Hf2S2TeSe in P3m1 was studied in optB88-vdW, where its volume of the conventional unit cell (12 atoms) equals 300.2 Å³.